Computed values

Compound, Space group, Case, Functional, Remark, Result
In2Si2O7, C2/m, "+2% uniaxial strain along [001], other dimensions held", DFT-PBEsol, -, static permittivity 9.4
SrMgIn2Ga, I-4m2, -, DFT-r2SCAN, -, reflectance (450 nm) 59 %; reflectance (550 nm) 63 %; reflectance (633 nm) 62 %; reflectance (650 nm) 61 %
MoSBr, F-43m, mobile electrons, HSE06 + SOC, -, highest power factor over relaxation time (300 K) 10 ×10¹⁰ W/(m K² s); highest power factor over relaxation time (600 K) 25 ×10¹⁰ W/(m K² s); highest power factor over relaxation time (900 K) 36 ×10¹⁰ W/(m K² s)
PbB2GeO6, R-3, -, DFT-PBEsol, -, elastic Debye temperature 462.8 K
Nb2Au3Cu3Se8, R3m, "temperature: 600, bands: hse06, carriers: holes, doping: 19", "AMSET without the carriers' screening of phonons (r²SCAN's bands fitted to HSE06's, with spin-orbit coupling)", -, Seebeck coefficient with 10¹⁹ holes per cm³ at 600 K by AMSET 483 μV/K; peak power factor with holes at 600 K by AMSET 31.1 μW/(cm K²); peak power factor with holes at 600 K by AMSET along the best axis 34.1 μW/(cm K²); ratio of the best axis's peak power factor with holes at 600 K by AMSET to the worst axis's at that doping 1.4; peak figure of merit with holes at 600 K for an assumed lattice 1.17
PbRaI4, C2/m, -, DFT-HSE06, -, calculated least direct gap 3.52 eV; calculated band gap with spin-orbit coupling 2.72 eV; calculated least direct gap with spin-orbit coupling 2.91 eV
MnNiZn6, P4/mmm, -, DFT-r2SCAN, "metallic, and in good metals electrons carry most of the heat", bulk over shear modulus 2.17; longitudinal sound speed 4.78 km/s; transverse sound speed 2.56 km/s; mean sound speed 2.85 km/s; Debye temperature 359 K; minimum lattice thermal conductivity 0.99 W/(m K)
GaScY, P4/nmm, -, vdW-DF-cx, -, volume 23.3 Å³/atom
CuAlSi2N4, I-4, -, DD-r²SCANH with spin-orbit coupling, -, calculated band gap 4.05 eV
Ga4AgIr3Sr2, P-4m2, 193Ir Mössbauer spectroscopy, DFT-r2SCAN, -, mean isomer shift against Ir metal 0.78 mm/s
La6AlSi2, Immm, -, DFT-r2SCAN, -, net moment 0.00 μB/atom
(0001)-oriented Zr8C5N3 surface, R-3m, terminated by half a layer of Zr over 4 C, DFT-r2SCAN, -, work function 2.91 eV